According to r²SCAN+U+rVV10, nickel(II) formate dihydrate (C$_2$H$_6$NiO$_6$) (P2$_1$/c, no. 14) has an E(VB) − E(VB−1) in the spin channel of the valence-band maximum of 0.01 eV.